DFT results

[hybrid DFT (HSE06)] hexagonal Rb2PaTaO6 (No. 194): theoretical E_gap = 4.39 eV
[r2SCAN+U] rhombohedral AgMnCl3 (No. 148): average QTAIM atomic volume of Ag = 20.4 Å3, average QTAIM atomic volume of Mn = 11.4 Å3, average QTAIM atomic volume of Cl = 27.4 Å3